{"formula": "Ge₂TeSe", "sg": "No. 26", "xc": "r2SCAN and r2SCAN+rVV10", "highest LO frequency of the IR-active modes [cm^-1]": 205}
{"formula": "FePd3Al4", "sg": "P4/mmm", "xc": "r2SCAN", "iron 3d density of states at the Fermi energy per eV per iron atom": 0.79, "palladium 4d density of states at the Fermi energy per eV per palladium atom": 0.20, "aluminum 3p density of states at the Fermi energy per eV per aluminum atom": 0.25}